{"compound": "Zn2TeS", "space_group": "Cm", "method": "r2SCAN", "highest polar longitudinal optical phonon frequency [1/cm]": 321}